Simulation summary

formula, symmetry, theory, result
ScRhCuMg, F-43m, OFR2, cell volume (Z = 4) 250.3 Å³
SrNiSnSi, "Pm, monoclinic", PBEsol, cell volume 166.2 Å³; number of formula units Z 2
zincblende Sn0.5Ge0.5, -, r2SCAN+rVV10, cell volume (8 atoms) 227.2 Å³
Co2S, "Cmcm, orthorhombic", rev-vdW-DF2, cell volume 165.0 Å³; number of atoms in the cell 12
Ti3Ni, "P63/mmc, hexagonal", PBEsol, cell volume (Z = 2) 116.9 Å³; volume per atom 14.61 Å³
YSe2, Immm, PET-MAD-S 1.6 (machine-learned potential), cell volume (12 atoms) 309.2 Å³; volume per atom 25.76 Å³
Mn2SbN3, "Amm2, orthorhombic", PBE, cell volume 152.3 Å³; number of atoms in the cell 12
RuNi3Ti3Al, "R3m, rhombohedral", r2SCAN, cell volume (hexagonal axes) 325.7 Å³; number of formula units Z 3
Ga4AlBN6, "R3, rhombohedral", r2SCAN+D4, cell volume (hexagonal axes) 362.7 Å³; number of formula units Z 3
C2H6Hg, "P21/c, monoclinic", r2SCAN+D3(BJ), cell volume (Z = 2) 191.3 Å³
NbOsSb, "F-43m, cubic", r2SCAN, cell volume (Z = 4) 238.4 Å³; volume per atom 19.86 Å³
Ca3Mg4Si4, Immm, r2SCAN, cell volume (22 atoms) 481.6 Å³
Sn3Si2GeO12, P2, r2SCAN, cell volume (18 atoms) 252.9 Å³
rocksalt SrS, -, PBEsol, cell volume (8 atoms) 213.5 Å³; volume per atom 26.69 Å³
K2Al(CO3)(PO4), "P21/m, monoclinic", r2SCAN, cell volume 337.0 Å³; number of formula units Z 2
Mg2NiAg, "Fm-3m, cubic", LDA, cell volume (Z = 4) 240.0 Å³